Calculated properties

1. rhombohedral ordered SiTe0.875Se0.125 (R3m), temperature: 300: HSE06 relative contribution of four-phonon processes to the scattering of heat-carrying modes at 300 K, from the Boltzmann transport equation with HSE06 8.7 %, Λ_50 at 300 K (phonon BTE, HSE06) 28.9 nm